[r2SCAN meta-GGA] orthorhombic Nd4GaSbS9 (space group Aea2): electric field gradient Vzz at Ga = -2.05 ×10²¹ V/m², η of the EFG at Ga = 0.82, abs(CQ) for Ga = 8.47 MHz, max. NQR freq. (Ga) = 4.68 MHz, electric field gradient Vzz at Sb = -26.1 ×10²¹ V/m², η of the EFG at Sb = 0.68